DFT results

According to DFT-r2SCAN, KBH<sub>4</sub> (#156) has a net moment per formula unit of 0.00 μB. At the DFT-r2SCAN level, Co<sub>2</sub>NiO<sub>3</sub> (#164) (remark: not the ground state; doubtful) shows a magnetic moment per formula unit of 4.00 μB.